crystal, space group, functional, result
Zn3CdS4, "P-43m, No. 215", r2SCAN+rVV10, energy of formation -0.91 eV/atom
Ca2O2H2BrCl, "P3m1, No. 156", r2SCAN meta-GGA, electron density of states mass 0.41 m_e; effective density of conduction states at 300 K 6.6e+18 per cm³; distance to the next conduction band 0.82 eV; hole mass 2.1 m_e; hole density of states mass 5.0 m_e; effective density of valence states at 300 K 2.8e+20 per cm³